DFT results

We ran DFT (r2SCAN) on Ti2Pt3 [Cmcm] and found that its formation energy from the elements is -1.00 eV atom⁻¹.